Computed values

## MgTi4N2S [P-6m2]
r²SCAN results
formation energy from the elements: -1.39 eV per atom

## calcium hafnium titanium oxide (Ca2HfTiO6) [P4/mcc]
PBEsol results
formation energy from the elements: -3.32 eV per atom

## Pd3Al2 intermetallic [Pnma]
r²SCAN results
formation energy from the elements: -0.85 eV per atom

## Sc4As3Se [Cmmm]
MS-B86bl results
formation energy from the elements: -1.52 eV per atom

## strontium hafnium ruthenium oxide (Sr3HfRuO7) [I4mm]
r²SCAN results
formation energy from the elements: -2.85 eV per atom

## Ni2MnGeO6 [P1]
r2SCAN+U results
formation energy from the elements: -1.58 eV per atom

## potassium gallium vanadium oxide (K3GaV2O8) [C2]
r²SCAN results
formation energy from the elements: -2.40 eV per atom

## cesium cerium cadmium selenide (CsCeCdSe3) [Cmcm]
optB88-vdW results
formation energy from the elements: -1.41 eV per atom